Computed values

- KInTe2 (space group I4/mcm, tetragonal): AMSET (on r²SCAN's bands) electron drift mobility in the photodiode 85.0 cm² V⁻¹ s⁻¹, photodiode hole mobility μh 14.8 cm² V⁻¹ s⁻¹